DFT results

| formula | symmetry | theory | remark | result |
|---|---|---|---|---|
| In3Sn | Pmmn | DFT-r2SCAN | doubtful | unit cell volume 214.4 Å³; number of formula units Z 2 |
| Mn₆CoRu | Cmmm | DFT-r2SCAN | - | unit cell volume (Z = 2) 215.5 Å³ |
| ordered HgSe₀.₄Te₀.₆ | Cm | Stillinger-Weber (force field) | - | unit-cell volume (20 atoms) 627.5 Å³ |
| YScSe₂ | Cm | MS0 | - | volume of the conventional unit cell 179.4 Å³; number of atoms in the cell 8 |
| LiLuF4 | I41/a | vdW-DF3-opt2 | - | cell volume V (Z = 4) 277.9 Å³; volume per atom 11.58 Å³ |
| NiMnFeF6 | P312 | DFT-PBE | - | unit cell volume 109.8 Å³; number of atoms in the cell 9; volume per atom 12.20 Å³ |
| hcp elemental cadmium | P6₃/mmc | SevenNet-0 (machine-learned potential) | - | conventional cell volume 45.94 Å³; number of atoms in the cell 2 |
| Mg2Hg5STe6 | Cm | DFT-PBEsol | doubtful: two programs disagree under PBEsol | volume of the unit cell 915.5 Å³; number of atoms in the cell 28; volume per atom 32.70 Å³ |
| Ba₂PdLi₃Ga₄ | P4̄m2 | DFT-PBEsol | - | cell volume 222.5 Å³; number of atoms in the cell 10 |
| Ag₂Sn₂Si₃P₆ | I4̄2m | DFT-r2SCAN | - | cell volume V 1091 Å³; number of atoms in the cell 52 |
| Sc₂Co₂MnFeGe₄ | C222 | DFT-HSE06 | not the ground state | volume of the unit cell 320.9 Å³; number of atoms in the cell 20 |
| SeS₃ | Cmc2₁ | PBE+D3(BJ) | - | unit cell volume (Z = 4) 338.1 Å³ |